crystal	symmetry	method	result	measured
FeCo3	P4/mmm	PBEsol	minority-spin electron-phonon coupling constant λ 0.76; transport EPC parameter in the minority spin channel 0.92	-
NaCl-type InAs	-	r2SCAN	dimensionless electron–phonon coupling (EPC) strength λ 1.11; Σλ_ν/λ for the three lowest phonon branches (ν = 1–3) 67 %; superconducting critical temperature T_c 8.1 K; T_c^aniso 9.2 K; T_c^McMillan 8.0 K; critical temperature T_c estimated with the Allen–Dynes equation 8.6 K	-
CaPdIn4	Cmcm	r2SCAN	dimensionless electron–phonon coupling (EPC) strength λ 0.37; Σλ_ν/λ for the three lowest phonon branches (ν = 1–3) 19 %; superconducting critical temperature T_c 0.00 K; T_c^aniso 0.10 K; electronic specific heat coefficient γ including electron-phonon enhancement 6.0 mJ/(K² mol of formula units); total density of states at E_F (spin up + spin down) 0.31 per eV per atom	-
rock-salt YS	Fm-3m	r2SCAN	dimensionless electron–phonon coupling (EPC) strength λ 0.71; Σλ_ν/λ for the three lowest phonon branches (ν = 1–3) 85 %; superconducting critical temperature T_c 4.4 K; T_c^aniso 4.9 K; T_c^McMillan 4.7 K; critical temperature T_c estimated with the Allen–Dynes equation 4.9 K	superconducting temperature = 2.8 K (single crystal, specific heat jump)
Zr3S	Cmcm	r2SCAN	dimensionless electron–phonon coupling (EPC) strength λ 0.41; Σλ_ν/λ for the three lowest phonon branches (ν = 1–3) 23 %; superconducting critical temperature T_c 0.38 K; T_c^aniso 0.52 K; T_c^McMillan 0.43 K; critical temperature T_c estimated with the Allen–Dynes equation 0.44 K	-
As3Se2	R-3m	r2SCAN	dimensionless electron–phonon coupling (EPC) strength λ 0.51; Σλ_ν/λ for the three lowest phonon branches (ν = 1–3) 46 %; superconducting critical temperature T_c 0.71 K; T_c^aniso 0.79 K; T_c^McMillan 0.88 K; critical temperature T_c estimated with the Allen–Dynes equation 0.90 K	-
Y4AsPSe2	P2/m	r2SCAN	dimensionless electron–phonon coupling (EPC) strength λ 0.30; Σλ_ν/λ for the three lowest phonon branches (ν = 1–3) 10 %; superconducting critical temperature T_c 0.00 K; T_c^aniso 0.00 K; electronic specific heat coefficient γ including electron-phonon enhancement 8.5 mJ/(K² mol of formula units); total density of states at E_F (spin up + spin down) 0.35 per eV per atom	-
NdZn3	Pnma	r2SCAN	dimensionless electron–phonon coupling (EPC) strength λ 0.67; Σλ_ν/λ for the three lowest phonon branches (ν = 1–3) 19 %; superconducting T_c without 4f moments 2.5 K; superconducting critical temperature T_c in anisotropic theory with 4f magnetism ignored 2.5 K; critical temperature T_c from McMillan's formula with 4f magnetism ignored 2.7 K; critical temperature T_c from the Allen–Dynes formula with the 4f electrons treated as nonmagnetic 2.8 K	-
SrAuAl	P2_13	PBEsol+SOC	dimensionless electron–phonon coupling (EPC) strength λ 0.21; Σλ_ν/λ for the three lowest phonon branches (ν = 1–3) 23 %; superconducting critical temperature T_c 0.00 K; T_c^aniso 0.00 K; electronic specific heat coefficient γ including electron-phonon enhancement 2.2 mJ/(K² mol of formula units); total density of states at E_F (spin up + spin down) 0.26 per eV per atom	-
Hf6CoBi2	P-62m	r2SCAN	dimensionless electron–phonon coupling (EPC) strength λ 0.56; Σλ_ν/λ for the three lowest phonon branches (ν = 1–3) 46 %; superconducting critical temperature T_c 1.1 K; T_c^aniso 1.2 K; T_c^McMillan 1.3 K; critical temperature T_c estimated with the Allen–Dynes equation 1.3 K	-